First-principles data

We ran r2SCAN+rVV10 on SbBr3 (Cmcm) and found that its nuclear quadrupole coupling constant (NQCC) of ¹²¹Sb is 1.26 mm/s.